Simulation summary

hexagonal SnCuTm in P6_3/mmc, holes / r2SCAN + SOC (remark: The undoped crystal's own electrons and holes change the coefficient by 10 μV/K or more up to 10²¹ per cm³ at 300 K, up to 10²¹ at 600 K and up to 10²¹ at 900 K, and the second set's often at heavier doping and lower temperature too. Those values, of which some even have their sign reversed, hang on the overlap, and on giving electrons and holes the same relaxation time. r2SCAN can close a real gap. In the DFT code and without spin-orbit coupling, HSE06 gives these bands no gap) / S at carrier concentration 1e+18 cm⁻³ and T = 300 K -2 uV/K / S at carrier concentration 1e+19 cm⁻³ and T = 300 K -2 uV/K / S at carrier concentration 1e+20 cm⁻³ and T = 300 K -2 uV/K / S at carrier concentration 1e+21 cm⁻³ and T = 300 K -2 uV/K